With LAK, we obtain for diamond cubic elemental silicon a zone-center transverse-optic mode frequency ωTO of 524 cm^-1 and a long-wavelength LO phonon frequency ωLO of 524 cm^-1. When it is measured, the zone-centre TO phonon is 520 cm⁻¹ (bulk, zero pressure, Raman) and the zone-centre LO phonon is 15.53 THz (degenerate LO and TO at zone centre). With PBE0, we obtain for cubic BaZrO3 (Pm-3m) (remark: the highest polar mode's) a zone-center transverse-optic mode frequency ωTO of 498 cm^-1.